DFT results

compound & space group & method & remark & result \\
\hline
Pt2IrO6 & No. 60 & DFT (r2SCAN) & - & cell volume 384.8 Å³; number of formula units Z 4 \\
Cu3CdTi4O12 & No. 204 & r²SCAN+U & - & cell volume 404.8 Å³; number of formula units Z 2; volume per atom 10.12 Å³ \\
Ba2ZnGe & No. 160 & hybrid DFT (HSE06) & - & cell volume (hexagonal axes, 12 atoms) 465.0 Å³ \\
MgTiSe3 & R-3 & DFT (PBE) & - & cell volume (hexagonal axes, 30 atoms) 677.1 Å³ \\
HfZr3O8 & No. 25 & DFT (PBE) & - & cell volume 137.6 Å³; number of formula units Z 1 \\
TaNbWC3 & P3m1 & DFT (PBEsol) & - & cell volume 64.30 Å³; number of atoms in the cell 6 \\
HfWN2 & Imm2 & PET-OMat-S (machine-learned potential) & - & cell volume 177.5 Å³; number of formula units Z 4; volume per atom 11.10 Å³ \\
Ge4SeS3 & No. 160 & rev-vdW-DF2 & - & cell volume (hexagonal axes) 513.0 Å³; number of formula units Z 3; volume per atom 21.37 Å³ \\
Nb8V2Mo & No. 12 & DFT (r2SCAN) & - & cell volume 376.2 Å³; number of atoms in the cell 22 \\
CoPt3Cu3Ni & C2 & DFT (PBEsol) & doubtful: it relaxed to a cell whose proportions differ from the given one's by over 8% & cell volume (Z = 2) 202.0 Å³ \\
Ge3C & No. 186 & DFT (PBE) & - & cell volume (8 atoms) 143.5 Å³ \\
AgCu3Se2 & No. 12 & DFT (r2SCAN) & - & cell volume (Z = 4) 418.9 Å³ \\
TiNiSi4 & No. 166 & DFT (LDA) & - & cell volume (hexagonal axes, 18 atoms) 254.3 Å³; volume per atom 14.13 Å³ \\
La2B2O4SeS & Cm & SevenNet-0 (machine-learned potential) & - & cell volume (Z = 2) 445.1 Å³ \\
Rb2YAuCl6 & No. 225 & DFT (PBE) & - & cell volume 1245 Å³; number of formula units Z 4 \\
RbZnP & No. 187 & PET-OMat-S (machine-learned potential) & - & cell volume 80.99 Å³; number of atoms in the cell 3; volume per atom 27.00 Å³ \\
CdSiN2 & R-3m & DFT (PBEsol) & - & cell volume (hexagonal axes) 181.7 Å³; number of formula units Z 3 \\
MoRu2Al & Fm-3m & DFT (PBEsol) & - & cell volume 222.1 Å³; number of formula units Z 4 \\
Sr4V2O4(Se2O5)(SeO3)4 & No. 43 & vdW-DF3-opt2 & - & cell volume (Z = 8) 3868 Å³; volume per atom 14.65 Å³ \\
In5Al2PAs6 & No. 44 & PET-OMAD-S+D3(BJ) (machine-learned potential) & - & cell volume 711.9 Å³; number of atoms in the cell 28 \\
RuNi3Co2 & No. 156 & DFT (PBEsol) & - & cell volume (Z = 1) 66.07 Å³ \\
ScCu4Sn & No. 216 & DFT (PBEsol) & - & cell volume (Z = 4) 344.7 Å³; volume per atom 14.36 Å³ \\
Cu2InBTe4 & No. 82 & DFT (PBEsol) & - & cell volume 404.0 Å³; number of formula units Z 2; volume per atom 25.25 Å³ \\
AgPt & No. 164 & PET-OMAD-S (machine-learned potential) & - & cell volume 62.62 Å³; number of atoms in the cell 4 \\